G₀W₀@HSE06 with spin-orbit coupling predicts that NaCl-type scandium monoarsenide has an E_inv (G0W0, negative for inverted bands) of 0.69 eV and a class margin from G₀W₀ quasiparticle energies of 0.69 eV.